Calculated properties

BiSiTe₃ in P-31m, trigonal, electrons in the conduction band | r²SCAN with spin–orbit coupling (remark: The undoped crystal's own electrons and holes change the coefficient by 10 μV/K or more up to 10¹⁸ per cm³ at 600 K and up to 10¹⁹ at 900 K, and the second set's often at heavier doping and lower temperature too. Those values hang on the gap, and on giving electrons and holes the same relaxation time. r2SCAN usually makes a gap too narrow. HSE06 gives these bands a gap of 0.34 eV) | Seebeck coefficient α for a doping density of 1e+18/cm³ at 600 K -220 μV K⁻¹ | Seebeck coefficient α for a doping density of 1e+19/cm³ at 600 K -200 μV K⁻¹ | Seebeck coefficient α for a doping density of 1e+20/cm³ at 600 K -103 μV K⁻¹
Cs₂Li₂SiO₄ in P-1, triclinic | DFT-r2SCAN | rms displacement u_rms of Si along [100] at T = 298 K 0.084 Å | rms displacement of Si along the b axis at 298 K 0.085 Å | square root of the c-axis mean-square displacement (MSD) of Si at 298 K 0.100 Å | rms displacement u_rms of O along [100] at T = 298 K 0.107 Å | rms displacement of O along the b axis at 298 K 0.113 Å | square root of the c-axis mean-square displacement (MSD) of O at 298 K 0.121 Å
C₄H₈BF₄LiO in P2₁/c, monoclinic | r²SCAN+rVV10 | out-of-plane distance between a layer's outermost nuclei 8.28 Å | repeat distance per layer in the bulk 7.84 Å | distance of closest approach between atoms of different layers 2.33 Å
CeMnCl₆ in C2/m, monoclinic | r²SCAN+U+rVV10 | minimum Mn–Cl interatomic distance 2.52 Å | minimum Ce–Cl interatomic distance 2.61 Å
FeCo₄Ge₃ in P4/mmm, tetragonal | DFT-r2SCAN | lowest zone-center optical phonon frequency (negative if imaginary) 60.46 cm^-1
TiMnAl₂ in P4/mmm, tetragonal | DFT-r2SCAN | bandwidth of hyperbolic dispersion 0.00 eV | mean imaginary part of the interband dielectric function from 800 to 2500 nm 31
RhTe₂–monolayer BiOBr interface | r²SCAN+rVV10 | energy per unit area to separate the interface into unrelaxed slabs 0.225 J/m^2 | out-of-plane spacing between the 2D layer and the electrode 3.484 Å | contact work function 5.197 eV | vacuum level shift on adding the 2D layer -0.130 eV
NiZn₂Si in I4/mmm, tetragonal, on the lattice of NiCu2Si | r²SCAN+rVV10 | density of states within about 0.2 eV of the Fermi energy 0.335 states/eV per atom | mean Fermi speed 6.718 10⁵ m/s | maximum site-projected spin moment 0.000 μB
Na₂GeBr₄ in Cmmm, orthorhombic | DFT-r2SCAN | electron band mass 0.58 m₀
Au3Ga on amorphous ZrO2 | DFT-r2SCAN (remark: a learned potential made the glass) | vacuum work function of the separated metal slab 4.611 eV | work per unit area to separate the interface without relaxation 1.005 J/m^2
In2Ga2S3Te3, P substituting for S (site 1 of 3) in a sheet, 1 in 6 | SCAN+rVV10 (remark: doubtful: it includes the strain energy of another functional's geometry) | substitutional energy 1.62 eV
CaCuGa₅ in P4/mmm, tetragonal | DFT-r2SCAN | magnitude of CQ(Cu) 1.68 MHz | position of the highest-frequency peak in the copper NQR spectrum 0.840 MHz
Pd (100) with a Ta₂Ni (211) overlayer | r²SCAN+rVV10 | work of interfacial separation 5.72 J/m^2 | shortest distance across the interface 2.51 Å | contact potential difference Φ(Ta₂Ni) − Φ(Pd) -0.896 eV
Sc₃ZrSn₂ in P-4m2, tetragonal | DFT-r2SCAN | magnetization M 0.00 μB/atom
rhombohedral InSe (0001) on top of MgSiAs₂ (100) | r²SCAN+rVV10 with HSE06 band edges | valence band offset (InSe relative to MgSiAs₂) -0.52 eV | conduction band offset (InSe relative to MgSiAs₂) -1.15 eV
Bi₈Te₉ in R-3m, rhombohedral | r²SCAN+rVV10 | dω/dP of the highest-frequency phonon 2.3 cm-1/GPa | mode Grüneisen parameter γ(ω_max) 0.50 | minimum mode Grüneisen parameter for frequencies at or above 50 cm-1 0.0 | K 30 GPa
TiPtIn2 in Cmcm | DFT-r2SCAN | enthalpy of formation -0.40 eV atom⁻¹
Mn₃SiO₄F₂ in Pnma, orthorhombic, at 300 K | r²SCAN+U | cutoff frequency for 50% of the phonon heat transport in 100 nm grains 69 cm^-1 | cutoff frequency for 90% of the phonon heat transport in 100 nm grains 194 cm^-1
Hf3Y on amorphous ZrO2 | DFT-r2SCAN (remark: a learned potential made the glass) | vacuum work function of the separated metal slab 3.269 eV | work per unit area to separate the interface without relaxation 4.143 J/m^2
W(PO₄)F in C2/c, monoclinic, (001)-oriented surface, outermost layer PF, subsurface O, from the bulk band edges | r²SCAN+U | CBM depth below vacuum 4.19 eV
InGeSe glass (atomic ratio In:Ge:Se = 18:27:55) | r²SCAN with HSE06's shift (remark: a learned potential made the glass) | n (λ = 1550 nm) 3.167
Hf4Nb4MgIn in Cmmm | DFT-r2SCAN | lowest zone-center optical phonon frequency (negative if imaginary) 75.55 cm^-1
ZnGeSe₂ in P3m1, trigonal | r²SCAN+rVV10 and r²SCAN (remark: signs depend on the cell's orientation) | d15 16.6 pC/N | d22 8.9 pC/N | d31 -2.1 pC/N | d33 17.4 pC/N
TlCrGeSe₃ in P2₁/m, monoclinic | r²SCAN with spin–orbit coupling | magnetocrystalline anisotropy coefficient 0.027 MJ/m³ | anisotropy energy E_ani 0.025 meV per magnetic atom | μ₀M_spin 0.24 T